First-principles data

Compound, Space group, Functional, Formation energy per atom [eV per atom]
SrLaAgTe3, #62, r²SCAN+rVV10, -1.47